{"formula": "Mg2SnSiN4", "sg": "Cm", "case": "1 + 1 superlattice", "xc": "SCAN", "theoretical band gap [eV]": 1.74}